First-principles data

* MgV6O15 in No. 8: r²SCAN energy above hull 52 meV/atom, cohesive energy 5.84 eV/atom, states at Fermi level 0.13 per eV per atom, unenhanced Sommerfeld coefficient 7.0 mJ/(mol K²), density 3.55 g/cm³